First-principles data

LaRhIrO6 in P-31c; DFT (r2SCAN); lattice vibrational entropy at 50 K: 18.0 J/(mol K); lattice vibrational entropy at 100 K: 53.1 J/(mol K); lattice vibrational entropy at 200 K: 124.2 J/(mol K); lattice vibrational entropy at 298 K: 186.3 J/(mol K); lattice vibrational entropy at 600 K: 321.3 J/(mol K); lattice vibrational entropy at 1000 K: 431.1 J/(mol K)
NiPtTe₄ in P2/m; PBEsol+DMFT; γ: 7.794 mJ/(mol K²)
IrCo in I41/amd, (001) surface, 3.7 Å film; PBEsol+DMFT; γ: 21.22 mJ/(mol K²)
Al₂PtCo in P4/mmm; DFT (r2SCAN); energy above the hull (EAH): 36 meV atom⁻¹; cohesive energy (E_coh): 5.19 eV/atom; N(E_F): 0.27 per eV per atom; γ_bare: 2.52 mJ/(mol K²); calculated density: 9.88 g cm⁻³; SOC-corrected formation energy: -0.772 eV/atom